CaBi₂MnO₆ (R3, #146)
functional: r2SCAN+U
mean Bader atomic volume of calcium: 10.9 Å^3
mean Bader atomic volume of bismuth: 18.8 Å^3
mean Bader atomic volume of manganese: 6.9 Å^3
mean Bader atomic volume of oxygen: 13.1 Å^3